Simulation summary

Calculations on rhombohedral Al (R-3m, no. 166) with r²SCAN yield an Al–Al nearest-neighbor distance of 2.82 angstrom.
Calculations on monoclinic Mo<sub>3</sub>Nb<sub>2</sub>W<sub>2</sub> (C2/m, no. 12) with r²SCAN yield a shortest W–Mo distance of 2.73 angstrom and a shortest Nb–Mo distance of 2.75 angstrom.
With r²SCAN, we obtain for tetragonal CdCe<sub>2</sub>Pd<sub>2</sub> (P4/mbm, no. 127) a Pd–Pd nearest-neighbor distance of 2.85 angstrom, a shortest Ce–Pd distance of 2.92 angstrom and a shortest Pd–Cd distance of 3.07 angstrom.
Calculations on cubic InRu<sub>4</sub>Sb<sub>12</sub> (Im-3, no. 204) with r²SCAN yield a shortest Ru–Sb distance of 2.64 angstrom and a shortest In–Sb distance of 3.51 angstrom.
With r²SCAN, we obtain for monoclinic Ba<sub>2</sub>SiZn<sub>2</sub> (C2/m, no. 12) a shortest Zn–Si distance of 2.50 angstrom and a shortest Ba–Zn distance of 3.42 angstrom.
With r²SCAN, we obtain for rhombohedral N<sub>8</sub>Na<sub>4</sub>U<sub>3</sub>Zn (R-3m, no. 166) a shortest U–N distance of 2.17 angstrom, a shortest Zn–N distance of 2.37 angstrom and a shortest Na–N distance of 2.52 angstrom.
Calculations on Rb2CaCd2S4 (C2/m) with r2SCAN+rVV10 yield a shortest Cd–S distance of 2.46 angstrom, a shortest Ca–S distance of 2.83 angstrom and a shortest Rb–S distance of 3.40 angstrom.
Calculations on TiTeSe (P3m1) with r2SCAN+rVV10 yield a shortest Ti–Se distance of 2.53 angstrom and a shortest Ti–Te distance of 2.78 angstrom.
Calculations on tetragonal Mg<sub>4</sub>PdPt<sub>15</sub> (P4/mmm, no. 123) with r²SCAN yield a shortest Mg–Pt distance of 2.77 angstrom, a shortest Pd–Pt distance of 2.77 angstrom and a Pt–Pt nearest-neighbor distance of 2.77 angstrom.
Calculations on ε-Cu<sub>3</sub>Sb with r²SCAN yield a Cu–Cu nearest-neighbor distance of 2.57 angstrom and a shortest Cu–Sb distance of 2.72 angstrom.
With r²SCAN, we obtain for YCuSi (P4/nmm) a shortest Cu–Si distance of 2.50 angstrom and a shortest Y–Cu distance of 2.92 angstrom.
With r²SCAN, we obtain for Mg3SeS2 (Immm) a shortest Mg–S distance of 2.59 angstrom and a shortest Mg–Se distance of 2.65 angstrom.
With r2SCAN+rVV10, we obtain for La6P3TeSe2 (C2/m) a shortest La–P distance of 2.93 angstrom, a shortest La–Se distance of 3.12 angstrom and a shortest La–Te distance of 3.21 angstrom.
Calculations on cubic Cs<sub>4</sub>Pa<sub>3</sub>PuS<sub>12</sub> (Im-3m, no. 229) with r2SCAN+rVV10 yield a shortest Pa–S distance of 2.62 angstrom, a shortest Pu–S distance of 2.62 angstrom and a shortest Cs–S distance of 3.71 angstrom.
Calculations on tetragonal Ge<sub>2</sub>LaMnNb (I-4m2, no. 119) with r²SCAN yield a shortest Mn–Ge distance of 2.63 angstrom, a shortest Nb–Ge distance of 2.63 angstrom and a shortest La–Ge distance of 3.23 angstrom.
Calculations on orthorhombic NiRu<sub>3</sub>Ti<sub>4</sub> (Pmmm, no. 47) with r²SCAN yield a shortest Ti–Ru distance of 2.62 angstrom and a shortest Ti–Ni distance of 2.63 angstrom.
With r2SCAN+rVV10, we obtain for orthorhombic AsBaCs (Pnma, no. 62) a shortest Ba–As distance of 3.26 angstrom and a shortest Cs–As distance of 3.70 angstrom.
With r²SCAN, we obtain for tetragonal InPdSc<sub>2</sub> (P4/mmm, no. 123) a shortest Sc–Pd distance of 2.85 angstrom and a shortest Sc–In distance of 3.11 angstrom.
With r²SCAN, we obtain for triclinic AcF<sub>2</sub>O<sub>4</sub>Re (P1, no. 1) a shortest Re–O distance of 1.72 angstrom and a shortest Ac–F distance of 2.42 angstrom.
With r2SCAN+U, we obtain for KUO2(CO3) (P63/mmc) a shortest C–O distance of 1.28 angstrom, a shortest U–O distance of 1.83 angstrom and a shortest K–O distance of 3.04 angstrom.
Calculations on Pd3ZnSb8 (R-3) with r²SCAN yield a shortest Pd–Sb distance of 2.69 angstrom and a shortest Zn–Sb distance of 2.78 angstrom.
Calculations on monoclinic Ag<sub>3</sub>GaSe<sub>3</sub> (P2<sub>1</sub>/c, no. 14) with r²SCAN yield a shortest Ga–Se distance of 2.38 angstrom and a shortest Ag–Se distance of 2.58 angstrom.
Calculations on orthorhombic Cr<sub>2</sub>Mn (Cmcm, no. 63) with r²SCAN yield a shortest Cr–Mn distance of 2.59 angstrom.
With r²SCAN, we obtain for trigonal Ba<sub>3</sub>LaO<sub>9</sub>Rh<sub>2</sub> (P-3m1, no. 164) a shortest Rh–O distance of 1.93 angstrom, a shortest La–O distance of 2.31 angstrom and a shortest Ba–O distance of 2.84 angstrom.